La3AlSn (C2/m) | r2SCAN | energy above the convex hull: 78 meV atom⁻¹ | atomization energy per atom: 4.28 eV per atom | DOS at the Fermi level: 0.55 per eV per atom | band value of the electronic specific heat coefficient: 6.55 mJ/(mol K²) | crystal density: 5.65 g/cc | DFT+SOC formation energy: -0.558 eV per atom
TaNb₂Ge₆ (C222) | PBEsol+DMFT | electronic specific-heat coefficient γ: 10.998 mJ/(mol K²)
AlB2-type NbB2 (P6/mmm), +1.6% biaxial strain in the (10-10) plane | PBEsol+DMFT | electronic specific-heat coefficient γ: 2.784 mJ/(mol K²); vs experiment: unstrained NbB2 (P6/mmm): Sommerfeld coefficient 2.361 mJ/(mol K²)
Sc6Pt2In (Immm) | r2SCAN | energy above the convex hull: 58 meV atom⁻¹ | atomization energy per atom: 5.02 eV per atom | DOS at the Fermi level: 0.81 per eV per atom | band value of the electronic specific heat coefficient: 17.19 mJ/(mol K²) | crystal density: 6.55 g/cc | DFT+SOC formation energy: -0.805 eV per atom
Cs2Te2 (Pbam) | r2SCAN+rVV10 | Cv (T = 50 K): 73.2 J/(mol K) | Cv (T = 100 K): 90.8 J/(mol K) | Cv (T = 200 K): 97.2 J/(mol K) | Cv (T = 298 K): 98.8 J/(mol K) | Cv (T = 600 K): 99.6 J/(mol K) | Cv (T = 1000 K): 99.6 J/(mol K)
Zn₂V₃O₈ (P1) | r2SCAN+U | Cv (T = 50 K): 30 J/(mol K) | Cv (T = 100 K): 88 J/(mol K) | Cv (T = 200 K): 186 J/(mol K) | Cv (T = 298 K): 240 J/(mol K) | Cv (T = 600 K): 298 J/(mol K) | Cv (T = 1000 K): 315 J/(mol K)
CoCu₂ (P6̄2m) | PBEsol+DMFT | electronic specific-heat coefficient γ: 40.86 mJ/(mol K²)
CoSnNb₂O₈ (C2/m) | a learned potential, harmonic, on a structure that the potential relaxed and DFT didn't | edge ratio ν_high/ν_low of the lowest-lying vibrational band gap predicted by an ML potential (1 for a gapless spectrum): 1 | zero-point energy from a machine-learned potential: 70.5 meV atom⁻¹ | S_vib (298 K, MLIP): 215 J/(mol K)
Ti₄FeCo₃ (P4/mmm) | PBEsol+DMFT | electronic specific-heat coefficient γ: 32.128 mJ/(mol K²)
Zr₅Fe₂Au (I4/mcm) | r2SCAN | energy above the convex hull: 104 meV atom⁻¹ | atomization energy per atom: 5.31 eV per atom | DOS at the Fermi level: 0.82 per eV per atom | band value of the electronic specific heat coefficient: 15.52 mJ/(mol K²) | crystal density: 8.21 g/cc | DFT+SOC formation energy: -0.173 eV per atom
La₃Ni₂C₆ (I4/mmm) | PBEsol+DMFT | electronic specific-heat coefficient γ: 21.21 mJ/(mol K²)
MnSn2(BO3)2 (C2/m) | r2SCAN+U+rVV10 | Cv (T = 50 K): 42 J/(mol K) | Cv (T = 100 K): 91 J/(mol K) | Cv (T = 200 K): 154 J/(mol K) | Cv (T = 298 K): 188 J/(mol K) | Cv (T = 600 K): 239 J/(mol K) | Cv (T = 1000 K): 260 J/(mol K)
ZnZr₄N₃ (P6₃/mmc) | r2SCAN, harmonic | upper-to-lower edge frequency ratio of the lowest phonon band gap (r2SCAN, 1 if no gap): 1.65 | zero-point energy (r2SCAN): 53.5 meV atom⁻¹ | DFT (r2SCAN) vibrational entropy at T = 298 K: 188.8 J/(mol K)
Ca₃Pd₄P₄ (Immm) | r2SCAN | energy above the convex hull: 29 meV atom⁻¹ | atomization energy per atom: 4.32 eV per atom | DOS at the Fermi level: 0.46 per eV per atom | band value of the electronic specific heat coefficient: 11.9 mJ/(mol K²) | crystal density: 5.53 g/cc
CdAlSbTe (R3m) | r2SCAN+rVV10, harmonic | upper-to-lower edge frequency ratio of the lowest phonon band gap (r2SCAN, 1 if no gap): 1.08 | zero-point energy (r2SCAN): 27.7 meV atom⁻¹ | DFT (r2SCAN) vibrational entropy at T = 298 K: 159.2 J/(mol K)
SrAl₃ (P6₃/mmc) | r2SCAN | energy above the convex hull: 86 meV atom⁻¹ | atomization energy per atom: 3.33 eV per atom | DOS at the Fermi level: 0.63 per eV per atom | band value of the electronic specific heat coefficient: 5.96 mJ/(mol K²) | crystal density: 2.88 g/cc
AcCd₅ (P6/mmm) | r2SCAN | energy above the convex hull: 12 meV atom⁻¹ | atomization energy per atom: 1.76 eV per atom | DOS at the Fermi level: 0.36 per eV per atom | band value of the electronic specific heat coefficient: 5.16 mJ/(mol K²) | crystal density: 8.68 g/cc | DFT+SOC formation energy: -0.276 eV per atom
ZrPd₆Ag (P4/mmm) | r2SCAN | energy above the convex hull: 17 meV atom⁻¹ | atomization energy per atom: 4.61 eV per atom | DOS at the Fermi level: 0.77 per eV per atom | band value of the electronic specific heat coefficient: 14.64 mJ/(mol K²) | crystal density: 11.02 g/cc
V₃MnIr₄ (Cmmm) | PBEsol+DMFT | electronic specific-heat coefficient γ: 45.264 mJ/(mol K²)
Ni3Te4 (Fd-3m) | r2SCAN | energy above the convex hull: 0.0 meV atom⁻¹ | atomization energy per atom: 3.51 eV per atom | DOS at the Fermi level: 0.61 per eV per atom | band value of the electronic specific heat coefficient: 10.08 mJ/(mol K²) | crystal density: 7.52 g/cc | DFT+SOC formation energy: -0.216 eV per atom
Y₃CoBi (P2₁/m) | r2SCAN+rVV10 | energy above the convex hull: 37 meV atom⁻¹ | atomization energy per atom: 4.61 eV per atom | DOS at the Fermi level: 0.72 per eV per atom | band value of the electronic specific heat coefficient: 8.45 mJ/(mol K²) | crystal density: 6.86 g/cc | DFT+SOC formation energy: -0.486 eV per atom
Sr2ZnTaO6 (C2/m) | r2SCAN | energy above the convex hull: 69 meV atom⁻¹ | atomization energy per atom: 5.74 eV per atom | DOS at the Fermi level: 0.34 per eV per atom | band value of the electronic specific heat coefficient: 8.1 mJ/(mol K²) | crystal density: 6.82 g/cc | DFT+SOC formation energy: -2.731 eV per atom
lead(II) selenite (PbSeO3) (P2₁/m) | r2SCAN+rVV10 | Cv (T = 50 K): 36.5 J/(mol K) | Cv (T = 100 K): 62.0 J/(mol K) | Cv (T = 200 K): 87.0 J/(mol K) | Cv (T = 298 K): 101.0 J/(mol K) | Cv (T = 600 K): 117.0 J/(mol K) | Cv (T = 1000 K): 121.5 J/(mol K)
Rb₅Au₃O₂ (Pbam) | r2SCAN+rVV10 | Cv (T = 50 K): 150 J/(mol K) | Cv (T = 100 K): 196 J/(mol K) | Cv (T = 200 K): 226 J/(mol K) | Cv (T = 298 K): 236 J/(mol K) | Cv (T = 600 K): 246 J/(mol K) | Cv (T = 1000 K): 248 J/(mol K)
Sr6Mg2Cd12SnAs14 (P-3), element: Sn | a learned potential, harmonic, at constant volume, without any electrons' part, on a structure that the potential relaxed and DFT didn't | MLIP harmonic CV(298 K): 840 J/(mol K)
Ni₇Zn₆Ge₂ (Fd3̄m) | r2SCAN | energy above the convex hull: 22 meV atom⁻¹ | atomization energy per atom: 3.51 eV per atom | DOS at the Fermi level: 0.41 per eV per atom | band value of the electronic specific heat coefficient: 14.5 mJ/(mol K²) | crystal density: 8.58 g/cc; vs experiment: density 8.35 g/cm³ (filled Ni2Ti type, X-ray density, X-ray diffraction)
NaYbSe₂ (R3̄m) | r2SCAN | energy above the convex hull: 11 meV atom⁻¹ | atomization energy per atom: 3.80 eV per atom | DOS at the Fermi level: 0.75 per eV per atom | band value of the electronic specific heat coefficient: 7.04 mJ/(mol K²) | crystal density: 5.86 g/cc | DFT+SOC formation energy: -1.785 eV per atom
Cs₃Mn₂I₈ (R3̄m) | r2SCAN+U+rVV10 | energy above the convex hull: 76 meV atom⁻¹ | DOS at the Fermi level: 0.54 per eV per atom | band value of the electronic specific heat coefficient: 16.4 mJ/(mol K²) | crystal density: 4.23 g/cc | DFT+SOC formation energy: -1.169 eV per atom
IrRh2Al3 (P4/mmm) | PBEsol+DMFT | electronic specific-heat coefficient γ: 3.282 mJ/(mol K²)
Rb₂MgFeH₆ (P3̄m1) | r2SCAN | Cv (T = 50 K): 45 J/(mol K) | Cv (T = 100 K): 72 J/(mol K) | Cv (T = 200 K): 102 J/(mol K) | Cv (T = 298 K): 129 J/(mol K) | Cv (T = 600 K): 190 J/(mol K) | Cv (T = 1000 K): 222 J/(mol K)
Sc₈N₅ (R3̄m) | r2SCAN | vib. entropy (50 K): 5 J/(mol K) | vib. entropy (100 K): 39 J/(mol K) | vib. entropy (200 K): 140 J/(mol K) | vib. entropy (298 K): 234 J/(mol K) | vib. entropy (600 K): 434 J/(mol K) | vib. entropy (1000 K): 594 J/(mol K)
BaNd₂O₄ (Pnma) | r2SCAN | Cv (T = 50 K): 37.1 J/(mol K) | Cv (T = 100 K): 81.9 J/(mol K) | Cv (T = 200 K): 132.3 J/(mol K) | Cv (T = 298 K): 151.9 J/(mol K) | Cv (T = 600 K): 168.0 J/(mol K) | Cv (T = 1000 K): 172.2 J/(mol K)